First-principles data

At the DFT (r2SCAN) level, BaRhF6 (space group R-3, rhombohedral) shows a magnetization of 0.10 T.

According to r²SCAN+U, CoMn2O4 (space group P41, tetragonal) has a magnetization of 0.77 T. Experiment gives CoMn2O4 (spinel) a saturation moment per atom of 0.014 μB (4 K).

At the r²SCAN+rVV10 level, KHgPuSe3 (space group Cmcm, orthorhombic) shows a magnetization of 0.34 T.

At the DFT (r2SCAN) level, TaCoB (space group Pnma, orthorhombic) shows a magnetization of 0.15 T and a Fermi-level spin polarization of -6 %.

According to r²SCAN+U, NiGe(BO3)2 (space group R-3, rhombohedral) has a magnetization of 0.27 T.

According to DFT (r2SCAN), HfTiNb2 (space group F-43m, cubic) has a magnetization of 0.23 T and a Fermi-level spin polarization of 32 %.

At the DFT (r2SCAN) level, Ca2Fe2Co3C4 (space group Fmmm, orthorhombic) shows a magnetization of 0.078 T and a Fermi-level spin polarization of 24 %.

At the DFT (r2SCAN) level, TiCrRhGa (space group F-43m, cubic) shows a magnetization of 0.77 T and a Fermi-level spin polarization of 28 %.